Simulation summary

Compound; Symmetry; Case; Method; Maximum distance from Ag to its first-shell neighbors [Å]; Mean lateral strain ε_lat [%]
Ag1 Au1 In4 Yb2; Amm2, #38; +1.5% uniaxial deformation along [010]; r²SCAN; 3.278; -0.502